At the DFT (r2SCAN) level, alumina [Pbcn, No. 60] (at a temperature of 600 K) shows a cubic anharmonic force as a percentage of the harmonic force at classical thermal displacements of 15, a percentage share of four-phonon interactions in the scattering of heat-conducting phonons of 7 and a tunnelling contribution as a percentage of thermal conductivity of 15.
At the r2SCAN+U level, Ge1 O6 Sn1 V1 [P4_2nm, No. 102] (at a temperature of 600 K) shows a cubic anharmonic force as a percentage of the harmonic force at classical thermal displacements of 17, a percentage share of four-phonon interactions in the scattering of heat-conducting phonons of 6 and a tunnelling contribution as a percentage of thermal conductivity of 12.
According to DFT (r2SCAN), Ca1 S4 Sc2 [Pnma, No. 62] (at a temperature of 600 K) has a cubic anharmonic force as a percentage of the harmonic force at classical thermal displacements of 24, a percentage share of four-phonon interactions in the scattering of heat-conducting phonons of 21 and a tunnelling contribution as a percentage of thermal conductivity of 29.
According to DFT (r2SCAN), MnP-type palladium monosilicide (at a temperature of 600 K) has a cubic anharmonic force as a percentage of the harmonic force at classical thermal displacements of 27, a percentage share of four-phonon interactions in the scattering of heat-conducting phonons of 15 and a tunnelling contribution as a percentage of thermal conductivity of 5.
According to DFT (r2SCAN), α-Cu2P2O7 [C2/c] (at 300 K) has a cubic anharmonic force as a percentage of the harmonic force at classical thermal displacements of 14.
According to r2SCAN+rVV10, Sr2BiAlSe5 [Cmc21] (at 300 K) has a cubic anharmonic force as a percentage of the harmonic force at classical thermal displacements of 20, a percentage share of four-phonon interactions in the scattering of heat-conducting phonons of 10 and a tunnelling contribution as a percentage of thermal conductivity of 13.
At the DFT (r2SCAN) level, B4 Nb3 [Immm, No. 71] (at a temperature of 600 K) shows a cubic anharmonic force as a percentage of the harmonic force at classical thermal displacements of 16, a percentage share of four-phonon interactions in the scattering of heat-conducting phonons of 6 and a tunnelling contribution as a percentage of thermal conductivity of 1.
According to DFT (r2SCAN), Ho3CuGeS7 [P63] (at 600 K) has a cubic anharmonic force as a percentage of the harmonic force at classical thermal displacements of 24, a percentage share of four-phonon interactions in the scattering of heat-conducting phonons of 13 and a tunnelling contribution as a percentage of thermal conductivity of 24.
According to DFT (r2SCAN), dinickel boride [I4/mcm, No. 140] (at a temperature of 300 K) has a cubic anharmonic force as a percentage of the harmonic force at classical thermal displacements of 16, a percentage share of four-phonon interactions in the scattering of heat-conducting phonons of 10 and a tunnelling contribution as a percentage of thermal conductivity of 1.
According to DFT (r2SCAN), Mg3 O11 Ta6 [P-3m1, No. 164] (at a temperature of 600 K) has a cubic anharmonic force as a percentage of the harmonic force at classical thermal displacements of 17, a percentage share of four-phonon interactions in the scattering of heat-conducting phonons of 4 and a tunnelling contribution as a percentage of thermal conductivity of 5.
According to r2SCAN+rVV10, GaS [P-6m2] (at 600 K) has a cubic anharmonic force as a percentage of the harmonic force at classical thermal displacements of 23, a percentage share of four-phonon interactions in the scattering of heat-conducting phonons of 20 and a tunnelling contribution as a percentage of thermal conductivity of 1.
At the DFT (r2SCAN) level, delta-aluminum oxyhydroxide [Pmn2_1, No. 31] (at a temperature of 600 K) shows a cubic anharmonic force as a percentage of the harmonic force at classical thermal displacements of 18, a percentage share of four-phonon interactions in the scattering of heat-conducting phonons of 11 and a tunnelling contribution as a percentage of thermal conductivity of 5.